Simulation summary

According to HSE, Ba<sub>3</sub>InSe<sub>4</sub>Br [I4/mcm] has an electronic dielectric constant of 5.23, a real part of the refractive index of 2.29, a birefringence δ of 0.082, a sub-bandgap reflectance of 0.153 and an electronic part of the polarisability (α<sub>el</sub>) of 39.3 Å³ per formula unit.
According to HSE, Ba<sub>2</sub>MgSbAs [Cmc2<sub>1</sub>] has an electronic dielectric constant of 8.30, a real part of the refractive index of 2.88, a birefringence δ of 0.083, a sub-bandgap reflectance of 0.235 and an electronic part of the polarisability (α<sub>el</sub>) of 29.4 Å³ per formula unit.
According to HSE, Cs<sub>4</sub>Zn<sub>3</sub>F<sub>10</sub> [Cmce] has an electronic dielectric constant of 2.27, a real part of the refractive index of 1.51, a birefringence δ of 0.003, a sub-bandgap reflectance of 0.041 and an electronic part of the polarisability (α<sub>el</sub>) of 22.0 Å³ per formula unit.
According to r2SCAN and r2SCAN+rVV10, Al2GeTe4 [I-4] has an electronic dielectric constant of 9.28, an ε<sub>ionic</sub> of 3.40, a real part of the refractive index of 3.05, a birefringence δ of 0.307, a sub-bandgap reflectance of 0.256 and an electronic part of the polarisability (α<sub>el</sub>) of 40.8 Å³ per formula unit.
Experiment gives Zr3N4 (phase not stated) a refractive index of 3.2. According to HSE, Th3P4-type zirconium(IV) nitride has an electronic dielectric constant of 10.2, a real part of the refractive index of 3.19, a birefringence δ of 0.000, a sub-bandgap reflectance of 0.273 and an electronic part of the polarisability (α<sub>el</sub>) of 14.0 Å³ per formula unit.
According to HSE, AgBS2O8 [P4/ncc] has an electronic dielectric constant of 2.69, a real part of the refractive index of 1.64, a birefringence δ of 0.001, a sub-bandgap reflectance of 0.059 and an electronic part of the polarisability (α<sub>el</sub>) of 11.8 Å³ per formula unit.
In the lab, Sr(NO3)2 (Pa-3) shows an electronic permittivity of 2.46. According to r2SCAN with independent particles and HSE06's gap, strontium nitrate (Sr(NO<sub>3</sub>)<sub>2</sub>) [Pa-3] (structure relaxed at the r²SCAN level) has an electronic dielectric constant of 2.69.
At the r2SCAN and r2SCAN+rVV10 level, AlPSe<sub>4</sub> [P-42c] shows an electronic dielectric constant of 5.41, an ε<sub>ionic</sub> of 1.48, a real part of the refractive index of 2.33, a birefringence δ of 0.025, a sub-bandgap reflectance of 0.159 and an electronic part of the polarisability (α<sub>el</sub>) of 23.5 Å³ per formula unit.
Experiment gives Ca2(CO3)F2 (Pbcn) a refractive index of 1.525 (brenkite, at 589 nm, least principal value). At the r²SCAN level, brenkite (Ca<sub>2</sub>(CO<sub>3</sub>)F<sub>2</sub>) shows an electronic dielectric constant of 2.59, an ε<sub>ionic</sub> of 11.4, a real part of the refractive index of 1.61, a birefringence δ of 0.085, a sub-bandgap reflectance of 0.055 and an electronic part of the polarisability (α<sub>el</sub>) of 7.72 Å³ per formula unit.
According to HSE, orthorhombic lanthanum indate has an electronic dielectric constant of 4.22, a real part of the refractive index of 2.05, a birefringence δ of 0.032, a sub-bandgap reflectance of 0.119 and an electronic part of the polarisability (α<sub>el</sub>) of 8.70 Å³ per formula unit.
According to HSE, Bi<sub>2</sub>OSF<sub>2</sub> [Pmc2<sub>1</sub>] has an electronic dielectric constant of 5.64, a real part of the refractive index of 2.37, a birefringence δ of 0.355, a sub-bandgap reflectance of 0.166 and an electronic part of the polarisability (α<sub>el</sub>) of 14.8 Å³ per formula unit.
According to r²SCAN, strontium dodecahydro-closo-dodecaborate (SrB<sub>12</sub>H<sub>12</sub>) [P31c] has an electronic dielectric constant of 2.95, an ε<sub>ionic</sub> of 1.76, a real part of the refractive index of 1.72, a birefringence δ of 0.009, a sub-bandgap reflectance of 0.070 and an electronic part of the polarisability (α<sub>el</sub>) of 23.0 Å³ per formula unit.
According to r2SCAN+U and HSE06, CaFeTi<sub>2</sub>O<sub>6</sub> [P4<sub>2</sub>/nmc] (remark: has imaginary modes) has an electronic dielectric constant of 5.57, a real part of the refractive index of 2.36, a birefringence δ of 0.026, a sub-bandgap reflectance of 0.164, an electronic part of the polarisability (α<sub>el</sub>) of 15.3 Å³ per formula unit and a highest infrared-active longitudinal optical mode frequency of 780 cm^-1.
At the r²SCAN level, CaY4S7 [Cm] shows an electronic dielectric constant of 6.02, an ε<sub>ionic</sub> of 15.8, a real part of the refractive index of 2.45, a birefringence δ of 0.117, a sub-bandgap reflectance of 0.177 and an electronic part of the polarisability (α<sub>el</sub>) of 41.6 Å³ per formula unit.
At the r²SCAN level, LiRhO2 [Fd-3m] shows an electronic dielectric constant of 6.14, an ε<sub>ionic</sub> of 17.6, a real part of the refractive index of 2.48, a birefringence δ of 0.000, a sub-bandgap reflectance of 0.181 and an electronic part of the polarisability (α<sub>el</sub>) of 5.74 Å³ per formula unit.
According to HSE, ZnGaAlTe<sub>4</sub> [I-4] has an electronic dielectric constant of 7.79, a real part of the refractive index of 2.79, a birefringence δ of 0.026, a sub-bandgap reflectance of 0.223 and an electronic part of the polarisability (α<sub>el</sub>) of 35.1 Å³ per formula unit.
According to HSE, Rb<sub>2</sub>Pb(SeO<sub>4</sub>)<sub>2</sub> [R-3m] has an electronic dielectric constant of 2.96, a real part of the refractive index of 1.72, a birefringence δ of 0.080, a sub-bandgap reflectance of 0.070 and an electronic part of the polarisability (α<sub>el</sub>) of 20.0 Å³ per formula unit.
According to r²SCAN, BaHo<sub>2</sub>ZnO<sub>5</sub> [Pnma] (structure from r2SCAN with the rVV10 vdW correction) has an electronic dielectric constant of 4.22.
At the r2SCAN and r2SCAN+rVV10 level, C<sub>2</sub>H<sub>3</sub>KN<sub>8</sub>O<sub>2</sub> [P-1] shows an electronic dielectric constant of 2.87, an ε<sub>ionic</sub> of 1.91, a real part of the refractive index of 1.70, a birefringence δ of 0.494, a sub-bandgap reflectance of 0.067 and an electronic part of the polarisability (α<sub>el</sub>) of 15.6 Å³ per formula unit.
At the HSE level, AgSnGeO<sub>5</sub> [C2/c] shows an electronic dielectric constant of 4.59, a real part of the refractive index of 2.14, a birefringence δ of 0.401, a sub-bandgap reflectance of 0.132 and an electronic part of the polarisability (α<sub>el</sub>) of 13.1 Å³ per formula unit.
In experiments on Sb2O5 (C2/c), the refractive index is 2 (at 589 nm). According to HSE, antimony pentoxide (Sb<sub>2</sub>O<sub>5</sub>) [C2/c] has an electronic dielectric constant of 4.25, a real part of the refractive index of 2.06, a birefringence δ of 0.045, a sub-bandgap reflectance of 0.120 and an electronic part of the polarisability (α<sub>el</sub>) of 10.0 Å³ per formula unit.
At the HSE level, SrAsF<sub>5</sub> [Pbcm] shows an electronic dielectric constant of 2.35, a real part of the refractive index of 1.53, a birefringence δ of 0.065, a sub-bandgap reflectance of 0.044 and an electronic part of the polarisability (α<sub>el</sub>) of 7.69 Å³ per formula unit.
Experiment gives V2O5 (Pmmn) an electronic permittivity of 4 and a refractive index of 2.42. At the r2SCAN and r2SCAN+rVV10 level, vanadium pentoxide (V<sub>2</sub>O<sub>5</sub>) [Pnma] shows an electronic dielectric constant of 3.96, an ε<sub>ionic</sub> of 3.37, a real part of the refractive index of 1.99, a birefringence δ of 0.329, a sub-bandgap reflectance of 0.110 and an electronic part of the polarisability (α<sub>el</sub>) of 11.9 Å³ per formula unit.
At the r²SCAN level, MgInAlS4 [I-4] shows an electronic dielectric constant of 4.47, an ε<sub>ionic</sub> of 2.95, a real part of the refractive index of 2.11, a birefringence δ of 0.025, a sub-bandgap reflectance of 0.128 and an electronic part of the polarisability (α<sub>el</sub>) of 21.6 Å³ per formula unit.
At the HSE level, Bi<sub>2</sub>TeS<sub>2</sub> [R-3m] shows an electronic dielectric constant of 14.8, a real part of the refractive index of 3.84, a birefringence δ of 1.162, a sub-bandgap reflectance of 0.345 and an electronic part of the polarisability (α<sub>el</sub>) of 28.4 Å³ per formula unit.
At the r2SCAN+rVV10 shifted to the HSE06 gap level, AsN<sub>2</sub>H<sub>6</sub> [P-1] shows an electronic dielectric constant of 12.5, an index of refraction n for 589 nm light of 1.69, a long-wavelength birefringence of 3.808, a refractive-index anisotropy at 589 nm of 1.349 and a photon energy at which the direct absorption coefficient reaches 1 μm⁻¹ of 0.61 eV.
At the r2SCAN and r2SCAN+rVV10 level, C4H8Br2CdN8 [P21/c] shows an electronic dielectric constant of 3.06, an ε<sub>ionic</sub> of 2.68, a real part of the refractive index of 1.75, a birefringence δ of 0.308, a sub-bandgap reflectance of 0.074 and an electronic part of the polarisability (α<sub>el</sub>) of 26.7 Å³ per formula unit.
At the HSE level, MoSb<sub>4</sub>O<sub>12</sub> [I4/mmm] shows an electronic dielectric constant of 4.20, a real part of the refractive index of 2.05, a birefringence δ of 0.131, a sub-bandgap reflectance of 0.118 and an electronic part of the polarisability (α<sub>el</sub>) of 26.3 Å³ per formula unit.
According to r2SCAN and HSE06, BaCu<sub>2</sub>CrS<sub>4</sub> [I222] (remark: has imaginary modes) has an electronic dielectric constant of 6.77, a real part of the refractive index of 2.60, a birefringence δ of 0.274, a sub-bandgap reflectance of 0.198, an electronic part of the polarisability (α<sub>el</sub>) of 28.4 Å³ per formula unit and a highest infrared-active longitudinal optical mode frequency of 426 cm^-1.
Experiment gives As2Se2S (amorphous) a refractive index of 2.7 (at 1550 nm). At the r2SCAN and r2SCAN+rVV10 level, As<sub>2</sub>Se<sub>2</sub>S [R-3m] shows an electronic dielectric constant of 24.2, an ε<sub>ionic</sub> of 321, a real part of the refractive index of 4.91, a birefringence δ of 1.862, a sub-bandgap reflectance of 0.438 and an electronic part of the polarisability (α<sub>el</sub>) of 23.4 Å³ per formula unit.
At the HSE level, RhSeF [C2/m] shows an electronic dielectric constant of 6.83, a real part of the refractive index of 2.61, a birefringence δ of 0.880, a sub-bandgap reflectance of 0.199 and an electronic part of the polarisability (α<sub>el</sub>) of 7.89 Å³ per formula unit.
At the r2SCANh level, Sr<sub>3</sub>Ga<sub>2</sub>As<sub>4</sub> [C2/c] shows an electronic dielectric constant of 8.66, a lowest zone-center optical phonon frequency of 54 cm^-1 and a wavenumber of the highest vibrational mode at the Brillouin zone center with TO–LO splitting of 257 cm^-1.